First-principles data

La2PdCuAs2O2 in #115; DFT (r2SCAN); mean net atomic charge of La from Bader analysis: 2.00 e; mean net atomic charge of Pd from Bader analysis: -0.30 e; mean net atomic charge of Cu from Bader analysis: 0.20 e; mean net atomic charge of As from Bader analysis: -0.60 e; mean net atomic charge of O from Bader analysis: -1.35 e
Nd2Te3 in #62, calculated at 300 K; r²SCAN+rVV10; phonon frequency at 50% of cumulative κ_lat (grain size 100 nm): 51 1/cm; phonon frequency at 90% of cumulative κ_lat (grain size 100 nm): 113 1/cm
FeP3O9 in P212121; r²SCAN+U; shortest P–O distance: 1.48 Å; shortest Fe–O distance: 1.98 Å
Zr3Cu4Al2 in #12; DFT (r2SCAN); G: 53.2 GPa; Young modulus: 140 GPa; Poisson's ratio ν: 0.32; mass per unit volume: 6.53 g/cm3; hydrostatic bulk modulus: 126 GPa; universal anisotropic index: 0.35
Co3Cr4(PO4)6 in #2, calculated at 600 K; r²SCAN+U; phonon frequency at which cumulative κ_lat reaches 50% of the total: 72 1/cm; phonon frequency at which cumulative κ_lat reaches 90% of the total: 229 1/cm
ZnBeS2 in Pmn21; DFT (r2SCAN); K/μ: 1.76; longitudinal sound velocity vL: 6.67 km s⁻¹; transverse elastic wave velocity vt: 3.80 km s⁻¹; average speed of sound: 4.22 km s⁻¹; Debye temperature θD: 490 K; minimum lattice contribution to the thermal conductivity: 1.2 W/(m·K)
HfAuCu4 in #216; SG4; enthalpy of formation: -0.29 eV/atom
Ra3BaO4 in Cmmm; DFT (r2SCAN); lowest Γ-point phonon frequency excluding acoustic modes (imaginary reported as negative): 40.61 1/cm; one-third of the trace of the high-frequency dielectric tensor: 3.926; direction-averaged n(0): 1.982
NbFeP in #62; r²SCAN + SOC (remark: The undoped crystal's own electrons and holes change the coefficient by 10 μV/K or more up to 10²¹ per cm³ at 300 K, up to 10²¹ at 600 K and up to 10²¹ at 900 K, and the second set's often at heavier doping and lower temperature too. Those values, of which some even have their sign reversed, hang on the overlap, and on giving electrons and holes the same relaxation time. r2SCAN can close a real gap); relaxation-time-normalized electrical conductivity of the undoped crystal at 300 K: 66 ×10¹⁸ per Ω m s; relaxation-time-normalized electrical conductivity of the undoped crystal at 600 K: 65 ×10¹⁸ per Ω m s; relaxation-time-normalized electrical conductivity of the undoped crystal at 900 K: 67 ×10¹⁸ per Ω m s
CsTlHfF6 in #149; DFT (r2SCAN); electron eff. mass (ab plane): 3.1 m₀; conduction-band effective mass along c: 0.62 m₀
LaRh4Ir2 in #139; DFT (r2SCAN); theoretical energy band gap: 0.00 eV
Zn2TeSe in Cm, neutral Te vacancy, site 2a at 0.68 0 0.54, Te-rich; r²SCAN+rVV10; formation energy of the unrelaxed defect: 4.37 eV; change in net magnetic moment: 0.0 μ_B